Simulation summary

Sn2Ru (I4/mcm), +1.6% biaxial strain in the (100) plane / r2SCAN / lowest ω_opt(Γ) (< 0 if imaginary) 75.60 1/cm
Ba3GeCl2 (Immm) / r2SCAN+rVV10 / DOS at EF 0.16 per eV per atom
ordered Sn0.5Ge0.5Se2 (P-42c) / PBEsol / harmonic average of the effective mass of holes over crystal directions 0.210 m_0 / Hill shear modulus 8.89 GPa / E_Hill 23.45 GPa / elastic stiffness constant C11 34.68 GPa / elastic stiffness constant C12 6.65 GPa
Mn2LaSi (R3m) / r2SCAN / maximum spin moment within an atomic sphere 3.47 μ_B